Calculated properties

| crystal | symmetry | system | theory | remark | result | measured |
|---|---|---|---|---|---|---|
| Ta4MoSSe9 | R3m | neutral S-on-Se antisite (site 1 of 9), 45-atom cell, from the pure elements | r2SCAN+D3(BJ) | - | E_form -0.51 eV | - |
| LaPdAs | P6₃/mmc | - | HSE06 + SOC | - | S_undoped(300 K) with DOS scattering 101 μV/K; S_undoped(600 K) with DOS scattering 89 μV/K; S_undoped(900 K) with DOS scattering 69 μV/K | - |
| Tutton salt K₂Ni(SO₄)₂·6H₂O(001) | - | H-terminated, with half a layer of H, OH, 2 O, KH and SO₂H beneath, from the bulk band edges | r2SCAN+U | - | valence band maximum below the vacuum level 6.57 eV | - |
| monoclinic Cu₂SiS₃ | - | T/K = 300 | r2SCAN meta-GGA | - | κ_lat (a axis) 4.8 W/mK; κL,b 4.2 W/mK; κL along c 4.7 W/mK | thermal conductivity 1.2 W/(m K) (low-temperature allotrope, polycrystal, 298 K) |
| Pm2Hf2O7 | Fd-3m | - | HSE06 hybrid DFT | 4f levels left out | calculated smallest direct band-gap energy Eg,dir 5.37 eV; calculated band gap including spin-orbit coupling 5.28 eV; calculated smallest direct gap including spin–orbit coupling (SOC) 5.28 eV | - |
| LaNI | C2/m | - | HSE06 hybrid DFT | - | calculated smallest direct band-gap energy Eg,dir 1.37 eV; calculated band gap including spin-orbit coupling 1.26 eV; calculated smallest direct gap including spin–orbit coupling (SOC) 1.36 eV | - |
| Gd3NbO7 | C2221 | - | r2SCAN meta-GGA | - | shear modulus of elasticity 78.8 GPa; Young's modulus 199 GPa; Poisson ratio 0.27; volumetric mass density 7.40 g/cm^3; bulk modulus −V(∂P/∂V) 136 GPa; universal anisotropy factor AU 0.34 | - |
| BaMg₂As₂O₈ | R3̄ | - | PET-OMat-S+D3(BJ) (machine-learned potential) | - | bulk modulus B0 68 GPa | - |
| YFe₂P₂ | I4/mmm | - | r2SCAN meta-GGA | - | mean Bader basin volume V_Bader of Y 13.9 Å3; mean Bader basin volume V_Bader of Fe 11.2 Å3; mean Bader basin volume V_Bader of P 16.7 Å3 | - |
| cubic PtSn₂(111) on top of tetragonal Cu₂WS₄(001) | - | - | r2SCAN+rVV10 | this method failed a lab check: work of separation | work of separation 0.35 J m-2 | - |
| Mn₂₃FeO₃₂ | P1̄ | - | r2SCAN+U | - | formation energy -2.04 eV per atom | - |
| MgZr₃Ir₄ | R3̄m | - | r2SCAN meta-GGA | - | Zr 4d contribution to N(EF) in states per eV per Zr atom 0.54; Ir 5d contribution to N(EF) in states per eV per Ir atom 0.87 | - |